[r2SCAN with HSE06 band edges] rhombohedral Ca2Pt3O8 (R-3m), vacant O site, direct coordinates 0 0 0.1, Wyckoff symbol 6c (remark: further charges may be stable): zero-phonon line (ZPL) for hole capture at q = -1 = 1.63 eV, lattice reorganization energy λ (h⁺ capture, initial q = -1) = 0.47 eV, average vibrational quantum for hole capture by a center of charge -1 = 39 meV, S (Huang–Rhys, lower bound) for h⁺ capture at q = -1 = 12.1, classical hole capture barrier from the configuration coordinate diagram (initial charge -1) = 0.73 eV, PL peak position for radiative hole capture by the -1 charge state = 1.17 eV
[r2SCAN with HSE06 band edges] rhombohedral AlF3, Cl-on-F substitution: zero-phonon line for electron capture in charge state +1 = 8.08 eV, relaxation energy for electron capture in charge state +1 = 1.77 eV, avg. phonon energy (e⁻ capture at q = +1) = 62 meV, S (Huang–Rhys, lower bound) for e⁻ capture at q = +1 = 28.4, classical activation energy for non-radiative electron capture by a centre of charge +1 = 5.63 eV, vertical emission energy for radiative electron capture by the +1 state = 6.31 eV
[r2SCAN with HSE06 band edges] Ge5Si11 (Cm), N on Ge's site, site 2a at 0.53 0 0.61: zero-phonon line (ZPL) for hole capture at q = -1 = 0.72 eV, lattice reorganization energy λ (h⁺ capture, initial q = -1) = 0.24 eV, average vibrational quantum for hole capture by a center of charge -1 = 33 meV, S (Huang–Rhys, lower bound) for h⁺ capture at q = -1 = 7.1, classical hole capture barrier from the configuration coordinate diagram (initial charge -1) = 0.24 eV, PL peak position for radiative hole capture by the -1 charge state = 0.48 eV
[r2SCAN with HSE06 band edges] Li8N2Te (I41md), F on Te's site: zero-phonon line (ZPL) for hole capture at q = 0 = 1.71 eV, lattice reorganization energy λ (h⁺ capture, initial q = 0) = 0.54 eV, average vibrational quantum for hole capture by a center of charge 0 = 54 meV, S (Huang–Rhys, lower bound) for h⁺ capture at q = 0 = 10.0, classical hole capture barrier from the configuration coordinate diagram (initial charge 0) = 0.64 eV, PL peak position for radiative hole capture by the 0 charge state = 1.18 eV